La₃RuAu₂ (Cmmm) by r2SCAN meta-GGA => worst-axis ρ0λ 18.4 ×10⁻¹⁶ Ω m²
Sr6InSi2 (Immm) by r2SCAN meta-GGA => μ0M 0.058 T, P(EF) 58 %